Calculated properties

formula  theory  magnetic moment [μB per formula unit]
shandite-type Pd3Pb2S2  r2SCAN  0.00